DFT results

NaCs2GeSb2 (Ibam) was studied in r2SCAN+rVV10, where its real part of the relative permittivity at 633 nm equals 9.8 and its imaginary part of the dielectric constant at a wavelength of 633 nm equals 6.5.
barium iridium platinum antimonide (Ba2IrPt3Sb4) (P-4m2) was studied in DFT-r2SCAN, where its real part of the relative permittivity at 633 nm equals -2.4 and its imaginary part of the dielectric constant at a wavelength of 633 nm equals 12.
Within DFT-r2SCAN, vanadium cobalt platinum hydride (V2CoPtH) (P4/mmm) is found to have a real part of the relative permittivity at 633 nm of 1.8 and an imaginary part of the dielectric constant at a wavelength of 633 nm of 35.
mercury cadmium oxide (HgCd2O3) (Imm2) was studied in DFT-r2SCAN, where its real part of the relative permittivity at 633 nm equals 3.9 and its imaginary part of the dielectric constant at a wavelength of 633 nm equals 2.7.
Within DFT-r2SCAN, Zr3C2Bi (P63/mmc) is found to have a real part of the relative permittivity at 633 nm of -6.3 and an imaginary part of the dielectric constant at a wavelength of 633 nm of 15.
lanthanum palladium zinc germanide (La2Pd4ZnGe3) (P-4m2) was studied in DFT-r2SCAN, where its real part of the relative permittivity at 633 nm equals -2.8 and its imaginary part of the dielectric constant at a wavelength of 633 nm equals 13.
Within DFT-r2SCAN, intermetallic Ti3MoAu (Cmcm) is found to have a real part of the relative permittivity at 633 nm of -0.81 and an imaginary part of the dielectric constant at a wavelength of 633 nm of 33.
europium nickel hydride (EuNiH3) (Pm-3m) was studied in DFT-r2SCAN, where its real part of the relative permittivity at 633 nm equals 3.0 and its imaginary part of the dielectric constant at a wavelength of 633 nm equals 5.1.
Within DFT-r2SCAN, intermetallic Ba2Ag4AuZn3 (P-4m2) is found to have a real part of the relative permittivity at 633 nm of -11 and an imaginary part of the dielectric constant at a wavelength of 633 nm of 20.
intermetallic Mg4Pt5Cu (P4/mmm) was studied in DFT-r2SCAN, where its real part of the relative permittivity at 633 nm equals -7.5 and its imaginary part of the dielectric constant at a wavelength of 633 nm equals 19.
silver gold selenide (Ag5AuSe4) (C2/m) was studied in DFT-r2SCAN, where its real part of the relative permittivity at 633 nm equals 3.7 and its imaginary part of the dielectric constant at a wavelength of 633 nm equals 9.0.
intermetallic Ga7Al (Fm-3m) was studied in DFT-r2SCAN, where its real part of the relative permittivity at 633 nm equals -63 and its imaginary part of the dielectric constant at a wavelength of 633 nm equals 15.
Sc2Ca2Ge2O (I4/mmm) was studied in DFT-r2SCAN, where its real part of the relative permittivity at 633 nm equals 6.2 and its imaginary part of the dielectric constant at a wavelength of 633 nm equals 12.
Within DFT-r2SCAN, intermetallic CaMgNi2In4 (Amm2) is found to have a real part of the relative permittivity at 633 nm of 0.31 and an imaginary part of the dielectric constant at a wavelength of 633 nm of 19.
Within DFT-r2SCAN, intermetallic RhCuAgZn (F-43m) is found to have a real part of the relative permittivity at 633 nm of -4.9 and an imaginary part of the dielectric constant at a wavelength of 633 nm of 16.
Within DFT-r2SCAN, ZrV3B4 (Pmm2) is found to have a real part of the relative permittivity at 633 nm of 3.7 and an imaginary part of the dielectric constant at a wavelength of 633 nm of 21.
intermetallic Zr2NiIr (Amm2) was studied in DFT-r2SCAN, where its real part of the relative permittivity at 633 nm equals -0.57 and its imaginary part of the dielectric constant at a wavelength of 633 nm equals 22.
intermetallic MgIr2Ga (P4/mmm) was studied in DFT-r2SCAN, where its real part of the relative permittivity at 633 nm equals 2.6 and its imaginary part of the dielectric constant at a wavelength of 633 nm equals 12.
BaAlSn (P-6m2) was studied in DFT-r2SCAN, where its real part of the relative permittivity at 633 nm equals 9.7 and its imaginary part of the dielectric constant at a wavelength of 633 nm equals 16.
Sc6Se5S (C2/m) was studied in DFT-r2SCAN, where its real part of the relative permittivity at 633 nm equals -4.7 and its imaginary part of the dielectric constant at a wavelength of 633 nm equals 7.3.
intermetallic VCo2Al3 (P4/mmm) was studied in DFT-r2SCAN, where its real part of the relative permittivity at 633 nm equals -0.14 and its imaginary part of the dielectric constant at a wavelength of 633 nm equals 26.
molybdenum rhodium phosphide (MoRhP) (P-62m) was studied in DFT-r2SCAN, where its real part of the relative permittivity at 633 nm equals -1.7 and its imaginary part of the dielectric constant at a wavelength of 633 nm equals 26.
Within DFT-r2SCAN, intermetallic Hf2Pd3Cu (P4mm) is found to have a real part of the relative permittivity at 633 nm of 7.2 and an imaginary part of the dielectric constant at a wavelength of 633 nm of 6.9.
yttrium hexaboride (Pm-3m) was studied in DFT-r2SCAN, where its real part of the relative permittivity at 633 nm equals 0.83 and its imaginary part of the dielectric constant at a wavelength of 633 nm equals 1.0.